DFT results

Formula  Space group  Functional  Crystallographic density Dx [g cm⁻³]  Decomposition energy ΔEd (compound minus competing phases) [meV atom⁻¹]  Cohesive energy Ec [eV per atom]  Total DOS at the Fermi energy [per eV per atom]
Hf6N8Sc  Fm-3m  r2SCAN  11.30  28  7.29  0.12